crystal & space group & case & method & remark & computed energy band gap [eV] & measured \\
\hline
Sr5Ge4 & C2/m & - & DFT (r2SCAN) & - & 0.00 & - \\
Li3Ce2ZrS6 & C2/m & - & hybrid DFT (HSE06) & - & 0.00 & - \\
4H-germanium & P6_3/mmc & under uniaxial strain of +2% in the [0001] direction & DFT (PBEsol) & - & 0.00 & - \\
BaC2 & C2/m & - & vdW-DF3-opt1 & - & 1.98 & - \\
Nb3SnS5Se3 & P3m1 & under 1 GPa & rev-vdW-DF2 & - & 0.00 & - \\
BaTbNpO6 & P-31c & - & hybrid DFT (HSE06) & 4f levels left out & 3.20 & - \\
Na4Fe3AlO8 & P1 & - & hybrid DFT (HSE06) & - & 4.73 & - \\
Na4Mn3US8 & R-3m & - & hybrid DFT (HSE06) & - & 0.00 & - \\
B1 yttrium monophosphide & - & - & hybrid DFT (HSE06) & - & 0.00 & band gap = 1.0 eV \\
disodium oxide & Fm-3m & - & DD-r2SCANH & - & 5.35 & - \\
Ti2NiGa & P4/mmm & - & DFT (r2SCAN) & - & 0.00 & - \\
La4SnSe3(1 0 0) slab & I4/mmm & film thickness 12.3 Å & hybrid DFT (HSE06) & - & 0.00 & - \\
Y3ScS6 & Ia-3 & - & DD-RSH-CAM with spin-orbit coupling & - & 3.50 & - \\
Rb3Ag2HAs4O14 & P-1 & - & hybrid DFT (HSE06) & - & 2.35 & - \\
Tm5Ru2 & C2/c & - & DFT (r2SCAN) & 4f levels left out & 0.00 & - \\
NbZn & P2_1/m & - & r2SCAN-L & - & 0.00 & - \\
BaTiNb2O8 & P-3m1 & - & DFT (PBEsol) & - & 2.98 & - \\
Ca3MgO4 & Cmmm & - & DFT (r2SCAN) & - & 4.47 & - \\
Zr4NS(1 0 0) slab & I4_1md & film thickness 7.9 Å & hybrid DFT (HSE06) & - & 0.00 & - \\
Cs2(N3)Cl & P4/mbm & - & hybrid DFT (HSE06) & - & 5.17 & - \\
Y2InGaAl3P7 & Cm & - & evGW0@r2SCAN & - & 2.06 & - \\
VMoF6 & R-3 & +2.25% strain along [11-20], no Poisson relaxation & HISS & - & 3.75 & - \\
Cr & Im-3m & +0.5% biaxial strain in the (001) plane & vdW-DF & - & 0.00 & unstrained Cr (bcc, Im-3m): band gap = 0 eV (a metal, no gap) \\
Li2ZrWN4 & Pmn21 & - & hybrid DFT (HSE06) & - & 3.17 & - \\
RbK3Th2Te6 & C2/m & - & r2SCAN+rVV10 & - & 1.50 & - \\
Ag2MgSiO4 & I-4 & under 6 GPa & hybrid DFT (HSE06) & - & 2.40 & - \\
Li5MoBr8 & Cmmm & - & hybrid DFT (HSE06) & - & 3.71 & - \\
Pb15MoS16 & I4/mmm & - & hybrid DFT (HSE06) & - & 0.00 & - \\
LaMgPd4Al2 & R-3m & - & DFT (r2SCAN) & - & 0.00 & - \\
Cs2CaCl3F & Immm & - & hybrid DFT (HSE06) & - & 6.80 & - \\
Ta2TeSe2 & C2/m & - & hybrid DFT (HSE06) & - & 0.00 & - \\
Ag2Fe4S7 & P21 & - & DFT (r2SCAN) & - & 0.36 & - \\